Simulation summary

[HSE06] YLi3Te3 (R-3): theoretical band gap = 2.51 eV
[r2SCAN+rVV10] amorphous As17Ge14Se69 (remark: a learned potential made the glass): density = 4.254 g/cm³, Young's modulus = 13.638 GPa, mean coordination = 2.450, mean bond length = 2.397 Å, formation energy = -0.099 eV/atom
[r2SCAN] Bi2Co2NbSc (Pmn21): field gradient Vzz (Sc) = 0.95 ×10²¹ V/m², field gradient's asymmetry (Sc) = 0.03, quadrupole coupling size (Sc) = 5.06 MHz, highest NQR line (Sc) = 1.08 MHz, field gradient Vzz (Nb) = -1.18 ×10²¹ V/m², field gradient's asymmetry (Nb) = 0.45
[r2SCAN] HgTl2S2 (P-1): volume = 29.5 Å³/atom
[r2SCAN] Mg2BaGe2 (I4/mmm): plasma energy (a) = 1.9 eV, plasma energy (c) = 1.9 eV
[r2SCAN] BaPtIn2Sn (I4mm): states at the Fermi level per eV per atom of its element (Ba 5d) = 0.44, states at the Fermi level per eV per atom of its element (Pt 5d) = 0.23, states at the Fermi level per eV per atom of its element (In 5s) = 0.089, states at the Fermi level per eV per atom of its element (In 5p) = 0.35, states at the Fermi level per eV per atom of its element (Sn 5s) = 0.030, states at the Fermi level per eV per atom of its element (Sn 5p) = 0.40
[LDA] C2MgN2S2 (P21/c) (remark: doubtful: it includes the strain energy of another functional's geometry): formation energy = -0.18 eV/atom
[the study of doping limits (r2SCAN, against HSE06's band edges)] CuBS2 (I-42d): n-type doping limit below the conduction-band bottom = 1.49 eV, p-type doping limit above the valence-band top = -0.72 eV
[HSE06] Al4Ga3TlI16 (P2): theoretical least direct gap = 3.93 eV
[r2SCAN + SOC] TeSO5 (P-1), holes (remark: The holes are so heavy that they may hop rather than move in bands, which the calculation assumes): Seebeck coefficient at 900 K (doping 1e+18 per cm³) = 803 μV/K, Seebeck coefficient at 900 K (doping 1e+19 per cm³) = 605 μV/K, Seebeck coefficient at 900 K (doping 1e+20 per cm³) = 407 μV/K, Seebeck coefficient at 900 K (doping 1e+21 per cm³) = 212 μV/K
[LDA] VKCl6 (R-3) (remark: without LO-TO splitting): highest zone-center phonon frequency = 358 cm-1
[r2SCAN] garnet-type Zn3Ca3Te2O12: energy above hull = 0.0 meV/atom, cohesive energy = 4.57 eV/atom, density = 5.10 g/cm³, formation energy with spin-orbit coupling = -2.098 eV/atom
[r2SCAN] In8CoY2 (P4/mmm): mean on site force constant (Y) = 104 N/m, mean on site force constant (Co) = 101 N/m, mean on site force constant (In) = 80 N/m
[r2SCAN + SOC] Mo2WSe6 (P3m1), electrons (remark: The undoped crystal's own electrons and holes change the coefficient by 10 μV/K or more up to 10¹⁸ per cm³ at 900 K, and the second set's often at heavier doping and lower temperature too. Those values hang on the gap, and on giving electrons and holes the same relaxation time. r2SCAN usually makes a gap too narrow. HSE06 gives these bands a gap of 1.30 eV): Seebeck coefficient at 600 K (doping 1e+18 per cm³) = -698 μV/K, Seebeck coefficient at 600 K (doping 1e+19 per cm³) = -500 μV/K, Seebeck coefficient at 600 K (doping 1e+20 per cm³) = -305 μV/K, Seebeck coefficient at 600 K (doping 1e+21 per cm³) = -128 μV/K
[PBEsol] GaInY4O (Pm): formation energy = -1.21 eV/atom
[r2SCAN+rVV10] BiHgNa3 (P21/m), (10-2) surface: work function = 2.47 eV
[PBEsol] HfZr3Zn2 (P4mm), on the lattice of HfZr3Au2: resistivity from phonons at 300 K (in the basal plane) = 54.08 μΩ cm, resistivity from phonons at 300 K (along c) = 93.41 μΩ cm, electron-phonon coupling constant λ = 0.773, electrons' mean free path at 300 K = 2.101 nm
[r2SCAN] Ti3PdN (Imma): states at the Fermi level = 0.58 per eV per atom
[r2SCAN] Zn2Cd3Te5 (I-4m2): volume = 32.5 Å³/atom
[HSE06] BeLuNaSe3 (Cmcm): theoretical least direct gap = 3.06 eV, theoretical band gap with spin-orbit coupling = 2.85 eV, theoretical least direct gap with spin-orbit coupling = 2.92 eV
[r2SCAN] Cu5MgSc6 (Cmmm): states at the Fermi level = 0.67 per eV per atom
[r2SCAN] W2Ta14CsSi16N40 (Amm2) (remark: metallic, and in good metals electrons carry most of the heat): Debye mean of the sound speeds = 1.21 km/s, highest sound speed in any direction = 8.09 km/s, lowest sound speed in any direction = 0.54 km/s, acoustic impedance of a polycrystal = 32.1 MRayl, least lattice thermal conductivity at 300 K by Cahill's model = 0.89 W/(m K)
[r2SCAN] AlGaMgGe (R3m): nearest neighbours (Ga–Ge) = 2.52 Å, nearest neighbours (Al–Ge) = 2.59 Å, nearest neighbours (Mg–Ga) = 2.85 Å
[r2SCAN] K2Ni3S4 (Fddd), at 300 K: lattice thermal conductivity within one 100 nm grain (a) = 2.7 W/(m K), lattice thermal conductivity within one 100 nm grain (b) = 2.9 W/(m K), lattice thermal conductivity within one 100 nm grain (c) = 0.34 W/(m K)
[r2SCAN] Ti5Si4 (Pnma): compliances at 0 K (S11) = 3.70 1/TPa, compliances at 0 K (S22) = 4.09 1/TPa, compliances at 0 K (S33) = 4.13 1/TPa, compliances at 0 K (S12) = -0.72 1/TPa, compliances at 0 K (S13) = -0.77 1/TPa, compliances at 0 K (S23) = -1.06 1/TPa
[r2SCAN+rVV10] PuK3Se4 (P2/c): formation energy = -1.40 eV/atom
[dielectric-dependent PBE0] amorphous AlNbO4 on InAs (remark: a learned potential made the glass; this method failed its lab check): theoretical insulator gap = 5.868 eV
[r2SCAN with HSE06 band edges] hexagonal GaP, carbon substituting for phosphorus (CP), at the allowed chemical potentials that minimize its formation energy: formation energy with Fermi level in mid gap = 1.17 eV
[PBEsol] Zn2Pd5Si (Pbam), (100) surface, d_slab = 8.1 Å: density of states within about 0.2 eV of the Fermi level = 0.384 states/eV per atom
[HSE06+D3(BJ)] W2NbS3Te3 (Cm), ε_biax = +1.2% in the (100) plane: theoretical band gap = 0.00 eV
[r2SCAN] BiCa2K3O6 (C2/m): volume = 15.7 Å³/atom
[r2SCAN] Ir2RhMg (Imm2): formation energy = -0.29 eV/atom